Calculated properties

compound; symmetry; case; theory; mean isomer shift against Ir metal [mm/s]
Ir3Mg2Zn3; Amm2; 193Ir Mössbauer spectrum; r2SCAN; -0.20
TaIrSi; P21/m; 193Ir Mössbauer spectrum; r2SCAN; 0.05
Ge3Ir4MgY2; P-4m2; 193Ir Mössbauer spectrum; r2SCAN; 0.30
Al5Ir4Mn; P4/mmm; 193Ir Mössbauer spectrum; r2SCAN; -0.38